Simulation summary

Hf2N in P-3m1, #164
functional: r2SCAN
volume of the unit cell: 46.50 Å³
number of formula units Z: 1
volume per atom: 15.50 Å³

Sc2Ru3Ni3C2 in P-4m2, #115
functional: PBE
unit cell volume: 126.0 Å³
number of formula units Z: 1
volume per atom: 12.60 Å³

Cd2SiGeO6 in R3, #146
functional: HSE06
volume of the unit cell (hexagonal axes): 325.9 Å³
number of atoms in the cell: 30
volume per atom: 10.87 Å³

InGeSb in I4/mmm, #139
functional: r²SCAN+rVV10
volume of the unit cell (Z = 4): 325.1 Å³
volume per atom: 27.09 Å³

Pt2PdSi2 in P4/mbm
functional: PET-OMat-S (machine-learned potential)
conventional cell volume (10 atoms): 147.3 Å³

VNiSi in P21/m, #11
functional: r2SCAN
cell volume V: 218.9 Å³
number of atoms in the cell: 18
volume per atom: 12.16 Å³

CsTlHfO3 in Ama2, #40
functional: HSE06
cell volume (Z = 4): 491.3 Å³
volume per atom: 20.47 Å³

Rb3ReO5 in P21, #4
functional: r2SCAN
unit cell volume (Z = 4): 726.1 Å³

Hf5C2N3 in R-3m, #166
functional: PET-MAD-S 1.6 (machine-learned potential)
cell volume (hexagonal axes, Z = 3): 360.2 Å³

Ga3AsSb2 in Imm2, #44
functional: PBE
unit cell volume (12 atoms): 334.2 Å³

Sr2Au2Bi in Cmmm
functional: r²SCAN+rVV10
cell volume V (Z = 2): 278.8 Å³

Hg4ZnSe2Te3 in R3m, #160
functional: HSE06
unit-cell volume (hexagonal axes): 950.8 Å³
number of formula units Z: 3